tetragonal potassium trifluorochromate(II) by vdW-DF-C09 → unit-cell volume 277.0 Å³, number of atoms in the cell 20
Ga2GeSe [I-42d] by r²SCAN → unit-cell volume (16 atoms) 380.3 Å³
ZrVC [R3m] by r²SCAN → unit-cell volume (hexagonal axes, 9 atoms) 124.8 Å³
rock-salt titanium mononitride [Fm-3m] by GGA-PBEsol → unit-cell volume (Z = 4) 74.43 Å³
IrPd [P4/mmm] by PW91 → unit-cell volume (Z = 1) 29.49 Å³, volume per atom 14.74 Å³
Cd3SeS2I4 [Pm] by HSE → unit-cell volume 433.1 Å³, number of formula units Z 1
CrNi5C2N2 [Cm] by GGA-PBEsol → unit-cell volume 170.5 Å³, number of formula units Z 2, volume per atom 8.525 Å³
L12 Fe3Ni [Pm-3m] by GGA-PBEsol → unit-cell volume 42.13 Å³, number of formula units Z 1, volume per atom 10.53 Å³
SrCaPt6O8 [Pm-3] by MACE-MPA-0 (machine-learned potential) → unit-cell volume 203.2 Å³, number of formula units Z 1
NaErS2 [R-3m] by r²SCAN → unit-cell volume (hexagonal axes) 265.3 Å³, number of formula units Z 3
SrCoSi [P4/nmm] by r²SCAN → unit-cell volume 137.2 Å³, number of formula units Z 2
ScNiGe [Pnma] by r²SCAN → unit-cell volume 184.7 Å³, number of atoms in the cell 12, volume per atom 15.39 Å³
tripotassium hexafluoronickelate (K3NiF6) [I4/mmm] by r2SCAN+U → unit-cell volume 320.8 Å³, number of formula units Z 2, volume per atom 16.04 Å³
body-centered cubic molybdenum by GGA-PBE → unit-cell volume (2 atoms) 31.60 Å³
TiOsP [P-62m] by r²SCAN → unit-cell volume 124.5 Å³, number of atoms in the cell 9, volume per atom 13.83 Å³
cobalt monosilicide (CoSi) [P63/mmc] by r²SCAN → unit-cell volume 48.48 Å³, number of atoms in the cell 4
RhTiVO6 [P21] by r²SCAN → unit-cell volume (18 atoms) 189.2 Å³
InSnSb [F-43m] by PET-OMat-S (machine-learned potential) → unit-cell volume (Z = 4) 404.4 Å³
barium divanadate (Ba2V2O7) [C2/m] by r2SCANh → unit-cell volume (Z = 2) 402.2 Å³, volume per atom 18.28 Å³
CrMoO4 [Cmmm] by r2SCAN+U → unit-cell volume (Z = 2) 127.0 Å³, volume per atom 10.58 Å³
In8P7As [Cm] by r²SCAN → unit-cell volume 834.0 Å³, number of formula units Z 2, volume per atom 26.06 Å³
Y2ScInN4 [R-3m] by GGA-PBEsol → unit-cell volume (hexagonal axes) 313.5 Å³, number of atoms in the cell 24, volume per atom 13.06 Å³
Pd3Ga4 [Im-3m] by r²SCAN → unit-cell volume 224.1 Å³, number of formula units Z 2
GaBNAs [P3m1] by HSE → unit-cell volume 50.78 Å³, number of atoms in the cell 4
Ni3S2 [R32] by vdW-DF-cx → unit-cell volume (hexagonal axes) 195.0 Å³, number of formula units Z 3
antifluorite diberyllium carbide by MACE-MPA-0 (a learned potential that was trained on PBE), at its own relaxed structure and not DFT's → unit-cell volume 77.64 Å³, number of atoms in the cell 12
AlHf2NbO8 [I-4m2] by MACE-MPA-0+D3(BJ) (machine-learned potential) → unit-cell volume (24 atoms) 294.4 Å³
HfMo2N [Cmmm] by HSE03 → unit-cell volume 115.2 Å³, number of atoms in the cell 8
Sr2AgCuS2F2 [P-4m2] by GGA-PBEsol → unit-cell volume (8 atoms) 138.6 Å³
MgYPdAu [F-43m] by GGA-PBEsol → unit-cell volume (16 atoms) 307.4 Å³, volume per atom 19.22 Å³
Cd4STe3 [R3m] by r²SCAN → unit-cell volume (hexagonal axes) 783.1 Å³, number of formula units Z 3
MAB phase Mo2AlB2 by DFT-LDA → unit-cell volume (10 atoms) 107.3 Å³